{"compound": "ZnInPS", "space_group": "R3m", "system": "self-trapped electron", "method": "DFT-r2SCAN", "remark": "no self-trapped carrier was found", "trapping energy [eV]": 0.00}
{"compound": "Hf7TiO16", "space_group": "P1", "system": "self-trapped hole polaron", "method": "DFT-r2SCAN", "trapping energy [eV]": 0.65, "level above valence band [eV]": 1.83, "distortion energy [eV]": 1.18}
{"compound": "Ag2CdSiSe3S", "space_group": "Cm", "system": "self-trapped hole polaron", "method": "r²SCAN+rVV10", "remark": "no self-trapped carrier was found", "trapping energy [eV]": 0.00}